First-principles data

## monoclinic Cu$_{3}$MgFe$_{2}$O$_{8}$ in C2/m, temperature: 300, grain: 20
Boltzmann equation in r2SCAN+U results
remark: without scattering by electrons or spins
r2SCAN+U BTE lattice thermal conductivity κ$_{lat}$ at room temperature, averaged over x, y and z: 17.70 W/m-K
smallest principal value of the lattice thermal conductivity tensor at room temperature from the Boltzmann transport equation with r²SCAN+U: 14.80 W/m-K
r2SCAN+U Boltzmann-transport phonon thermal conductivity anisotropy factor (highest/lowest direction) at room temperature: 1.31
average lattice thermal conductivity at room temperature for a grain size of 20 nm (r2SCAN+U): 5.37 W/m-K